Within PBEsol, tetragonal CoTa₂ in I4/mcm is found to have a unit cell volume of 180.7 Å³, a number of formula units Z of 4 and a volume per atom of 15.06 Å³.

Within r2SCAN+U, monoclinic K₂Co(SeO₄)₂·6H₂O in P2₁/c is found to have a unit-cell volume (62 atoms) of 687.0 Å³.

LaTlSe2 in R-3m was studied in HSE06, where its unit cell volume (hexagonal axes) equals 389.4 Å³ and its number of formula units Z equals 3.

Within r2SCAN+D3(BJ), monoclinic PtSn₃S₈ in P2/m is found to have a unit-cell volume of 264.0 Å³ and a number of formula units Z of 1.